KAgCd4As2 [R-3m]; GGA-PBE; D_calc: 5.68 g/cm3; decomposition energy (negative if stable): 29 meV/atom; cohesive energy of the solid: 1.74 eV/atom; D(EF): 0.12 per eV per atom
Cr2BeP [P21/m], no spin; r²SCAN; D_calc: 5.78 g/cm3; cohesive energy of the solid: 3.67 eV/atom; D(EF): 0.95 per eV per atom
Na3VCl6 [P-31c]; GGA-PBE; D_calc: 2.17 g/cm3; decomposition energy (negative if stable): 4 meV/atom; cohesive energy of the solid: 3.34 eV/atom
HgIn6Bi2 [R-3m]; r²SCAN; D_calc: 8.56 g/cm3; cohesive energy of the solid: 2.14 eV/atom; D(EF): 0.42 per eV per atom
Hf2BBi2 [P-3m1]; r²SCAN; D_calc: 10.94 g/cm3; cohesive energy of the solid: 5.16 eV/atom; D(EF): 0.27 per eV per atom
NaPt2Bi3 [R3m]; r²SCAN; D_calc: 11.52 g/cm3; decomposition energy (negative if stable): 61 meV/atom; cohesive energy of the solid: 3.49 eV/atom; D(EF): 0.55 per eV per atom
CsGaSBr2 [Pca21]; r²SCAN; D_calc: 3.72 g/cm3; decomposition energy (negative if stable): 11 meV/atom; cohesive energy of the solid: 3.20 eV/atom
SrIrSi [P213]; r²SCAN; D_calc: 7.52 g/cm3; decomposition energy (negative if stable): 33 meV/atom; cohesive energy of the solid: 5.32 eV/atom; D(EF): 0.70 per eV per atom
Ni3Ga4Ge3 [Im-3m]; r²SCAN; D_calc: 7.49 g/cm3; decomposition energy (negative if stable): 198 meV/atom; cohesive energy of the solid: 3.80 eV/atom; D(EF): 0.52 per eV per atom
CaMgP2Se6 [R3]; r2SCAN+rVV10; D_calc: 3.92 g/cm3; decomposition energy (negative if stable): 28 meV/atom; cohesive energy of the solid: 3.60 eV/atom
V2Ru4GaAs [P4/mmm]; r²SCAN; D_calc: 10.05 g/cm3; cohesive energy of the solid: 5.44 eV/atom; D(EF): 0.24 per eV per atom
MnPa2O6 [I4/mmm]; r2SCAN+U; D_calc: 9.00 g/cm3; decomposition energy (negative if stable): -64 meV/atom
CrVMoO7 [P-1]; GGA-PBE; D_calc: 3.62 g/cm3; decomposition energy (negative if stable): -27 meV/atom; cohesive energy of the solid: 5.90 eV/atom
Fe3V5O12 [R3]; r2SCAN+U; D_calc: 5.03 g/cm3; decomposition energy (negative if stable): 4 meV/atom
ZnGe5As2 [I-42d], no spin; r2SCAN+rVV10; D_calc: 5.34 g/cm3; cohesive energy of the solid: 3.62 eV/atom
MgPoO3 [P63]; r²SCAN; D_calc: 6.60 g/cm3; decomposition energy (negative if stable): 63 meV/atom; cohesive energy of the solid: 4.27 eV/atom